crystal & space group & case & functional & result \\
\hline
ScTe & P63/mmc & +1.6% biaxial strain in the (0001) plane, other dimensions held & DFT (PBEsol) & lowest optical phonon at the zone centre (negative if imaginary) 73.49 cm⁻¹ \\
Mg2AgInSe4 & I-42m, #121 & -0.75% (100) biaxial strain & PET-OMat-S (machine-learned potential) & lowest optical phonon at the zone centre (negative if imaginary) 43.64 cm⁻¹ \\
Y2ZrAl6 & P6/mmm, #191 & - & DFT (PBEsol) & lowest optical phonon at the zone centre (negative if imaginary) 128.9 cm⁻¹; resistivity from phonons at 300 K (in the basal plane) 31.61 μΩ cm; resistivity from phonons at 300 K (along c) 9.065 μΩ cm; electron-phonon coupling constant λ 0.239; electrons' mean free path at 300 K 10.62 nm \\
Mg3Cd3Se5Te & P3m1, #156 & -1.6% axial strain in the [0001] direction & DFT (PBEsol) & lowest optical phonon at the zone centre (negative if imaginary) 21.13 cm⁻¹ \\
MnCo & Pm-3m, #221 & +3.6% biaxial strain parallel to (110), zero out-of-plane strain & MACE-MPA-0 (machine-learned potential) & lowest optical phonon at the zone centre (negative if imaginary) 191.5 cm⁻¹ \\
Zr2MoPd & P4/mmm, #123 & same cell size and shape as Ti2MoPd & HSE06 hybrid DFT & lowest optical phonon at the zone centre (negative if imaginary) 111.5 cm⁻¹ \\
VMo5Ge2 & P-4m2, #115 & - & MACE-MPA-0 (machine-learned potential) & lowest optical phonon at the zone centre (negative if imaginary) 113.4 cm⁻¹ \\
tetragonal TaNi3 & - & +1.2% (100) biaxial strain & DFT (PBEsol) & lowest optical phonon at the zone centre (negative if imaginary) 159.6 cm⁻¹ \\
Co2HfSi2 & I4/mmm, #139 & -1% (110) biaxial strain & r2SCAN meta-GGA & lowest optical phonon at the zone centre (negative if imaginary) 141.5 cm⁻¹ \\
AgHg2AlO4 & I-42m, #121 & - & PET-OMat-S (machine-learned potential) & lowest optical phonon at the zone centre (negative if imaginary) -37.38 cm⁻¹ \\
CuAg3C4N4S4 & P1 & - & PET-OMAD-S (machine-learned potential) & lowest optical phonon at the zone centre (negative if imaginary) 22.16 cm⁻¹ \\
CuAl2Se3I & Cm, #8 & - & DFT-LDA & lowest optical phonon at the zone centre (negative if imaginary) 39.56 cm⁻¹ \\
Pb3SnTe4 & C2/m & - & DFT (PBEsol) & lowest optical phonon at the zone centre (negative if imaginary) 38.32 cm⁻¹; mean lattice thermal conductivity at 300 K 1.757 W/(m K); mean lattice thermal conductivity at 300 K with a single isotope of each element 1.763 W/(m K) \\
GaVO4 & I-4 & at 4 GPa & PET-MAD-S 1.6 (machine-learned potential) & lowest optical phonon at the zone centre (negative if imaginary) 147.0 cm⁻¹ \\
Ga2AlP2N & Imm2, #44 & - & MACE-MPA-0 (machine-learned potential) & lowest optical phonon at the zone centre (negative if imaginary) 109.3 cm⁻¹ \\
BiCuO2 & P63/mmc, #194 & - & r2SCAN meta-GGA & lowest optical phonon at the zone centre (negative if imaginary) 16.05 cm⁻¹ \\
NaSbTe2 & P4mm, #99 & - & DFT (PBEsol) & lowest optical phonon at the zone centre (negative if imaginary) -56.77 cm⁻¹ \\
V2TaSn & Cmcm, #63 & -2.25% biaxial strain parallel to (001), zero out-of-plane strain & PET-OMat-S (machine-learned potential) & lowest optical phonon at the zone centre (negative if imaginary) 91.36 cm⁻¹ \\
Mg2Rh & P-3m1, #164 & - & DFT (PBEsol) & lowest optical phonon at the zone centre (negative if imaginary) 100.2 cm⁻¹; resistivity from phonons at 300 K (in the basal plane) 11.10 μΩ cm; resistivity from phonons at 300 K (along c) 13.99 μΩ cm; electron-phonon coupling constant λ 0.268; electrons' mean free path at 300 K 11.85 nm \\
HfTe2 & P63mc & at 3 GPa & rVV10 & lowest optical phonon at the zone centre (negative if imaginary) 24.15 cm⁻¹ \\
Zn6S3Se2Te & P-4m2, #115 & - & PET-OMat-S (machine-learned potential) & lowest optical phonon at the zone centre (negative if imaginary) 42.40 cm⁻¹; mean lattice thermal conductivity at 300 K 9.195 W/(m K); lattice thermal conductivity across the c axis at 300 K 9.885 W/(m K); lattice thermal conductivity along the c axis at 300 K 7.816 W/(m K); mean lattice thermal conductivity at 300 K with a single isotope of each element 9.512 W/(m K) \\
Al5As2Sb3 & R3m & on the lattice of Ga5As2Sb3 & r2SCAN meta-GGA & lowest optical phonon at the zone centre (negative if imaginary) 42.27 cm⁻¹ \\
CdSnSeTe & - & sheet, biaxial in-plane strain ε = +1% & DFT (PBEsol) & lowest optical phonon at the zone centre (negative if imaginary) 14.55 cm⁻¹ \\
SnGeSi4 & P3m1, #156 & under 1 GPa pressure & r2SCAN meta-GGA & lowest optical phonon at the zone centre (negative if imaginary) 63.30 cm⁻¹; mean lattice thermal conductivity at 300 K 50.58 W/(m K); lattice thermal conductivity across the c axis at 300 K 57.80 W/(m K); lattice thermal conductivity along the c axis at 300 K 36.12 W/(m K); mean lattice thermal conductivity at 300 K with a single isotope of each element 60.88 W/(m K) \\